Within r²SCAN, Pd13B2 in P-1, triclinic is found to have a convex hull distance ΔE_hull of 18 meV/atom, a cohesive energy of 4.55 eV atom⁻¹, a density of states at the Fermi level of 0.72 per eV per atom, a bare linear specific-heat coefficient γ_b of 25.5 mJ/(mol K²) and a crystal density of 11.03 g/cc.
amorphous Si0.66La0.34O1.45N0.26 was studied in r²SCAN+rVV10 (remark: a learned potential made the glass), where its phonon contribution to the entropy at 300 K equals 2.07 k_B per atom and its vibrational zero-point energy equals 88.8 meV/atom.
Within r²SCAN, Ag2SrGeS4 in I222, orthorhombic is found to have a vibrational contribution to the entropy at 50 K of 52.8 J/(mol K), a vibrational contribution to the entropy at 100 K of 123.2 J/(mol K), a vibrational contribution to the entropy at 200 K of 227.2 J/(mol K), a vibrational contribution to the entropy at 298 K of 298.4 J/(mol K), a vibrational contribution to the entropy at 600 K of 432.0 J/(mol K) and a vibrational contribution to the entropy at 1000 K of 532.8 J/(mol K).
Pd5Ge in Cmmm, orthorhombic was studied in r²SCAN, where its convex hull distance ΔE_hull equals 66 meV/atom, its cohesive energy equals 4.31 eV atom⁻¹, its density of states at the Fermi level equals 0.53 per eV per atom, its bare linear specific-heat coefficient γ_b equals 7.50 mJ/(mol K²) and its crystal density equals 11.29 g/cc.